{"compound": "FeAc3O6", "space_group": "Cmc2_1", "method": "r²SCAN+U", "Curie temperature [K]": 8.2, "mean field temperature [K]": 13, "Curie Weiss temperature [K]": 13, "magnon bandwidth [meV]": 2.4, "spin wave stiffness [meV Å²]": 5.6, "exchange stiffness [pJ/m]": 0.06}
{"compound": "CrGeO4", "space_group": "Cmmm", "method": "r2SCAN", "Curie temperature [K]": 364, "mean field temperature [K]": 621, "Curie Weiss temperature [K]": 621, "magnon bandwidth [meV]": 304}
{"compound": "Cr5TlSe8", "space_group": "C2/m", "method": "r2SCAN", "Curie temperature [K]": 150, "mean field temperature [K]": 259, "Curie Weiss temperature [K]": 240, "magnon bandwidth [meV]": 71}
{"compound": "IrLa2CaO6", "space_group": "P2_1/c", "method": "r2SCAN", "Curie temperature [K]": 11, "mean field temperature [K]": 14, "Curie Weiss temperature [K]": 14, "magnon bandwidth [meV]": 13, "spin wave stiffness [meV Å²]": 36, "exchange stiffness [pJ/m]": 0.10}
{"compound": "Rb4NaMg3F12", "space_group": "Im-3m", "method": "r2SCAN", "Curie temperature [K]": 36, "mean field temperature [K]": 50, "Curie Weiss temperature [K]": 46, "magnon bandwidth [meV]": 529}
{"compound": "NbCrScO6", "space_group": "P-31c", "method": "r²SCAN+U", "Curie temperature [K]": 41, "mean field temperature [K]": 52, "Curie Weiss temperature [K]": 52, "magnon bandwidth [meV]": 18, "spin wave stiffness [meV Å²]": 60, "exchange stiffness [pJ/m]": 0.48}
{"compound": "Cr3NiY4O12", "space_group": "P-1", "method": "r²SCAN+U", "Curie temperature [K]": 57, "mean field temperature [K]": 92, "Curie Weiss temperature [K]": -27, "magnon bandwidth [meV]": 47, "spin wave stiffness [meV Å²]": 94, "exchange stiffness [pJ/m]": 0.69}
{"compound": "Cr2Sr3O8", "space_group": "P-1", "method": "r²SCAN+U", "Curie temperature [K]": 17, "mean field temperature [K]": 33, "Curie Weiss temperature [K]": 33, "magnon bandwidth [meV]": 34, "spin wave stiffness [meV Å²]": 25, "exchange stiffness [pJ/m]": 0.11}